RbCuPdF5 (Pnma)
functional: r2SCAN
net moment: 0.00 μB/atom

monoclinic Cl12Mn5V (C2/m, monoclinic)
functional: r²SCAN+U+rVV10
net moment: 0.44 μB/atom

rhombohedral CrMo2O6Ta (R3, rhombohedral)
functional: r²SCAN+rVV10
remark: doubtful
net moment: 0.10 μB/atom

tetragonal HgMgP4Sn2 (I-4, tetragonal)
functional: HSEsol
net moment: 0.00 μB/atom

triclinic C18H14CuN8 (P-1, triclinic)
functional: r²SCAN+rVV10
net moment: 0.02 μB/atom

monoclinic CoBr2·6H2O (C2/m, monoclinic)
functional: r²SCAN+U+rVV10
net moment: 0.00 μB/atom

tetragonal B2GaRh5Ti2 (P4/mbm, tetragonal)
functional: r2SCAN
net moment: 0.00 μB/atom

Ti5Sb3N (P63/mcm)
functional: r2SCAN
net moment: 0.06 μB/atom